DFT-r2SCAN predicts that Ca2C2At (space group C2/c, monoclinic) has a volume-normalized absorption cross section of a small nanosphere in water (400–700 nm) of 8.7 μm²/μm³ and a volume-normalized absorption cross section of a small nanosphere in water (700–1350 nm) of 14 μm²/μm³. DFT-r2SCAN gives the Ti-Ta-Sn compound Ti5TaSn2 (space group I4/mmm, tetragonal) a volume-normalized absorption cross section of a small nanosphere in water (400–700 nm) of 12 μm²/μm³ and a volume-normalized absorption cross section of a small nanosphere in water (700–1350 nm) of 5.1 μm²/μm³.